Compound & Symmetry & Method & Highest Sc on-site moment magnitude within atom-centered spheres [Bohr magnetons] & Highest Cu on-site moment magnitude within atom-centered spheres [Bohr magnetons] \\
\hline
hexagonal CuSc$_{4}$N$_{3}$ & P6$_{3}$/mmc, hexagonal & HSE06 & 0.14 & 0.14 \\